r2SCAN+U predicts that NiMn3Ge4O16 in Immm, no. 71 has a mass density of 5.78 g cm⁻³ and an E_compound − E_competing phases of 50 meV atom⁻¹.
r2SCAN+rVV10 predicts that glassy SiO2-P2O5-ZnO (molar ratio 68.9:11.1:20) (remark: a learned potential made the glass) has a ρ of 2.67 g cm⁻³.
r²SCAN predicts that intermetallic MgRu5 in P6_3/mcm, no. 193 has a mass density of 10.51 g cm⁻³, an E_compound − E_competing phases of 249 meV atom⁻¹, a cohesion energy of 5.32 eV per atom and a total density of states (TDOS) at EF of 1.02 per eV per atom.
r²SCAN predicts that intermetallic Fe3Co in P-6m2, no. 187 has a mass density of 7.98 g cm⁻³, an E_compound − E_competing phases of 284 meV atom⁻¹, a cohesion energy of 4.53 eV per atom and a total density of states (TDOS) at EF of 0.95 per eV per atom.
GGA-PBEsol gives Ga3NSbAs in Cc a mass density of 5.868 g cm⁻³, an average nearest-neighbor distance ⟨dNN⟩ of 2.163 Å, an a-axis length of 6.588 Å, a b of 11.59 Å, a c-axis length of 6.581 Å and an interaxial angle β in the conventional cell of 108.9 deg.
r²SCAN gives intermetallic Sc2CrMn2Fe in C2/m, no. 12 (remark: doubtful) a mass density of 5.259 g cm⁻³, an average nearest-neighbor distance ⟨dNN⟩ of 2.680 Å, an a-axis length of 8.668 Å, a b of 5.315 Å, a c-axis length of 5.056 Å and an interaxial angle β in the conventional cell of 123.5 deg.
r2SCAN+rVV10 gives glassy Te55Ge26Sb13S6 (remark: a learned potential made the glass) a ρ of 5.442 g cm⁻³, a tensile modulus of 22.659 GPa, an average number of nearest neighbors per atom of 2.737, a mean bond distance of 2.729 Å and a formation energy of 0.015 eV per atom.
r²SCAN predicts that vanadium iridium germanide (V12IrGe3) in Pmmm, no. 47 has a mass density of 7.97 g cm⁻³, an E_compound − E_competing phases of 4 meV atom⁻¹, a cohesion energy of 5.10 eV per atom and a total density of states (TDOS) at EF of 1.06 per eV per atom.
r²SCAN predicts that glassy Ti28W28Co27N17 (remark: a learned potential made the glass) has a ρ of 10.7 g cm⁻³.
r2SCAN+rVV10 gives hafnium copper oxide (Hf3CuO) in Cmcm, no. 63 a mass density of 13.10 g cm⁻³, an E_compound − E_competing phases of 17 meV atom⁻¹, a cohesion energy of 6.65 eV per atom and a total density of states (TDOS) at EF of 0.76 per eV per atom.
r²SCAN gives intermetallic BaMgCdGa2 in F222, no. 22 a mass density of 5.431 g cm⁻³, an average nearest-neighbor distance ⟨dNN⟩ of 2.870 Å, an a-axis length of 6.604 Å, a b of 11.55 Å, a c-axis length of 19.89 Å and an average Cd-site bond length (4 nearest neighbors) of 2.835 Å.
rev-vdW-DF2 predicts that B25C6N25 in Pm has a mass density of 2.31 g cm⁻³ and an E_compound − E_competing phases of 55 meV atom⁻¹.